DFT results

We ran DFT-HSE06 on Ti4Ag2Al9Fe (space group Cm) (far pair) (remark: doubtful: it includes the strain energy of another functional's geometry) and found that its interaction energy of the pair (negative for attraction) is 0.402 eV.
We ran DFT-r2SCAN on Ca4Al5NiO13 (space group P-42c) (middle pair) (remark: doubtful: the cell, or its vacuum, may be too small for this result) and found that its interaction energy of the pair (negative for attraction) is 0.016 eV.